r²SCAN gives Al2Ca3Ge3O12 garnet an electron density of states mass of 0.39 m_e, an effective density of conduction states at 300 K of 6e+18 per cm³, a distance to the next conduction band of 1.79 eV, a hole mass of 7.5 m_e, a hole density of states mass of 11 m_e and an effective density of valence states at 300 K of 8.6e+20 per cm³.